Computed values

When tetragonal Y5CuGa4 [No. 123] is calculated with r2SCAN, the modulus of rigidity is 34.2 GPa, the modulus of elasticity is 88.4 GPa, the Poisson's coefficient ν is 0.29, the mass density is 5.85 g cm⁻³, the hydrostatic bulk modulus is 71.1 GPa and the universal anisotropy index A^U is 1.4.
When C4H3FN2O2 [P21/c] is calculated with r2SCAN+rVV10 shifted to the HSE06 gap, the long-wavelength index of refraction is 1.75, the clamped-ion dielectric permittivity ε(∞) is 3.07, the refractive index at 589 nm is 1.80, the long-wavelength birefringence is 0.521, the birefringence at 589 nm is 0.590 and the Abbe no. is 22.
When tetragonal NiAu3 [No. 139] is calculated with r2SCAN, the density of states at the Fermi level with spin-orbit coupling is 0.40 per eV per atom.
We ran r2SCAN+rVV10 on triclinic C10H11ClN2OS [No. 2] and found that its number of 2p electrons per carbon atom in filled states is 2.7, its occupied C 2p band center relative to the valence band maximum is -5.11 eV, its number of 1s electrons per hydrogen atom in filled states is 0.7, its occupied H 1s band center relative to the valence band maximum is -6.11 eV, its number of 2p electrons per oxygen atom in filled states is 4.6 and its occupied O 2p band center relative to the valence band maximum is -3.97 eV.
We ran HSE06 on TlPbCo2Cl8 [R-3] and found that its calculated band gap E_g is 0.0 eV.
We ran r2SCAN with HSE06 band edges on the bismuth vacancy (V_{Bi}) in trirutile Bi2MgO6 (in equilibrium with the competing phases the host would decompose into) (remark: further charges may be stable) and found that its formation energy E_f of the defect with charge +3 for a Fermi level at the top of the valence band is 1.71 eV and its formation energy E_f of the defect with charge +2 for a Fermi level at the top of the valence band is 1.71 eV.
We ran r2SCAN on Fe2C [Pnnm] and found that its mean imaginary dielectric constant ε₂ due to interband transitions at wavelengths of 800 to 2500 nm is 35.
When C8H5NO6 [C2/c] is calculated with r2SCAN+rVV10, the average QTAIM charge of C is 0.46 e, the average QTAIM charge of H is 0.34 e, the average QTAIM charge of O is -0.97 e and the average QTAIM charge of N is 0.45 e.
We ran r2SCAN+rVV10 on hexagonal Rb2Te2 [No. 189] and found that its E_f is -1.0 eV per atom.
When cubic Ca3Fe2Ge3O12 [No. 230] is calculated with r2SCAN+U, the B/G is 1.85, the longitudinal wave speed c_L is 7.31 km/s, the transverse elastic wave velocity v_t is 4.10 km/s, the v_m is 4.56 km/s, the T_D is 598 K and the glass limit of κ_lat is 1.7 W/m-K.
We ran BEEF-vdW on SiBr2Cl [C2/m] (at 1.5 GPa) and found that its atomic volume is 31 A^3/atom.
When Ni11As8 [P41212] is calculated with r2SCAN, the absorption cross section per unit volume of a small sphere in water from 400 to 700 nm is 17 μm²/μm³ and the absorption cross section per unit volume of a small sphere in water from 700 to 1350 nm is 4.5 μm²/μm³.
When rhombohedral Nb2Mn3Sn [No. 166] (constrained to the Nb2Mn3Ge lattice) is calculated with r2SCAN+rVV10, the DOS within ~0.2 eV of E_F is 0.828 states/eV per atom, the DOS spin polarization near E_F is -3.59 % and the largest local magnetic moment (spin contribution) is 1.963 μ_B.
When β-CuB4O7 (for T = 300 K) is calculated with r2SCAN, the κ_lat is 30 W/m-K, the lattice thermal conductivity without isotope scattering is 31 W/m-K, the polycrystalline lattice thermal conductivity (100 nm grain size) is 14 W/m-K, the lattice thermal diffusivity α_L is 11 mm²/s, the volumetric heat capacity at constant volume is 2.77 MJ/(m³ K) and the heat-capacity-weighted anharmonic phonon linewidth as a percentage of frequency is 0.56.
When tetragonal Li2InGaSe4 [No. 82] is calculated with MACE-MPA-0 (machine-learned potential), the lowest zone-center optical phonon frequency (negative if imaginary) is 65.85 1/cm.
We ran r2SCAN on monoclinic Sc4SiPTe2 [No. 10] and found that its modulus of rigidity is 51.8 GPa, its modulus of elasticity is 127 GPa, its Poisson's coefficient ν is 0.23, its mass density is 4.56 g cm⁻³, its hydrostatic bulk modulus is 78.2 GPa and its universal anisotropy index A^U is 0.38.
We ran r2SCAN on trigonal RbGaPH [No. 156] and found that its elastic modulus c11 is 99.9 GPa, its elastic modulus c12 is 25.5 GPa, its elastic modulus c13 is 20.8 GPa, its elastic modulus c33 is 48.2 GPa, its elastic modulus c44 is 26.0 GPa and its elastic modulus c14 is -15.1 GPa.
We ran r2SCAN on hexagonal LaRh6Ge4 [No. 187] and found that its electron-phonon resistivity at 300 K is 28 μΩ·cm.
We ran r2SCAN on Li3IrH4 [Cmcm] and found that its energy above hull (E_hull) is 10 meV atom⁻¹, its cohesive energy is 3.13 eV per atom, its mass density is 4.89 g cm⁻³ and its formation enthalpy with spin-orbit coupling is -0.473 eV per atom.
We ran PET-OMAD-S (machine-learned potential) on cubic In4TeN3 [No. 221] and found that its G_VRH is 54.43 GPa, its Young's modulus (Voigt–Reuss–Hill average) is 136.0 GPa, its highest Γ-point phonon frequency of the simulation cell is 311.0 1/cm, its ν_H is 0.249, its polycrystalline longitudinal sound velocity is 4.677 km/s and its aggregate shear-wave velocity V_S is 2.702 km/s.
When monoclinic AuTe2Br [No. 8] is calculated with r2SCAN+rVV10, the bromine electric field gradient (V_zz) is 19.4 ×10²¹ V/m², the η of the EFG at Br is 0.68, the size of the Br NMR quadrupolar coupling C_Q is 145 MHz and the highest pure quadrupole resonance frequency of bromine is 77.6 MHz.
When monoclinic Co2PdSe4 [No. 12] is calculated with HSE06, the calculated band gap E_g is 0.0 eV.
When Ca2LaInSe4 [P2/m] (at 300 K) is calculated with r2SCAN+rVV10 (remark: These force constants put the top of the spectrum at 230 cm⁻¹, where frozen waves give 243, so the fit is doubtful), the κ_lat (a axis) is 2.0 W/m-K, the phonon thermal conductivity along b is 2.2 W/m-K and the LTC along the c-axis is 1.7 W/m-K.
When electrons in YSb3S6 [P21/m] is calculated with HSE06 + SOC, the S (900 K, doping 1e+18 cm⁻³) is -587 μV K⁻¹, the S (900 K, doping 1e+19 cm⁻³) is -389 μV K⁻¹, the S (900 K, doping 1e+20 cm⁻³) is -193 μV K⁻¹ and the S (900 K, doping 1e+21 cm⁻³) is -56 μV K⁻¹.